First-principles data

Calculations on a film of platinum (001) on lanthanum oxyorthosilicate (100) with r2SCAN+rVV10 yield an interface distance d_int of 2.20 Å.